[DFT-HSE06] TiTaCu4 (space group Immm): cell volume (Z = 2) = 161.2 Å³
[DFT-r2SCAN] Ti₃Mo (space group Imma, No. 74): unit cell volume (Z = 4) = 264.3 Å³, volume per atom = 16.52 Å³
[MACE-MPA-0 (machine-learned potential)] W₂Re (space group Fmmm, No. 69): cell volume V (12 atoms) = 188.9 Å³, volume per atom = 15.74 Å³
[DFT-r2SCAN] NiCuZnGa (space group F-43m, No. 216): unit cell volume (Z = 4) = 195.2 Å³